| compound | symmetry | theory | result |
|---|---|---|---|
| ilmenite-type CaSnO3(01-12) on a Nb2Se9(010) substrate | - | r2SCAN+rVV10 | work of separation W_sep 0.73 J m-2; closest atomic contact across the interface 1.88 Å; dipole potential step across the interface -1.08 eV |
| Ca6Bi2ON | #225 | DFT-r2SCAN | EFG V_zz (N) 0.00 ×10²¹ V/m² |